DFT results

Q: What does DFT (PBEsol) give for orthorhombic Ni2Mg3Gd2 (space group Cmmm)?
A: The current-weighted electron mean free path at room temperature is 7.5 nm and the unsigned degree of spin polarization of the electric current is 0.0 %.

Q: What does DFT (PBEsol) give for rhombohedral Fe6Si (space group R-3m)?
A: The current-weighted electron mean free path at room temperature is 5.5 nm and the spin polarisation of the current towards the majority spin is 18 %.

Q: What does DFT (PBEsol) give for ScFe2 (space group Fd-3m)?
A: The current-weighted electron mean free path at room temperature is 7.2 nm and the spin polarisation of the current towards the majority spin is -37 %.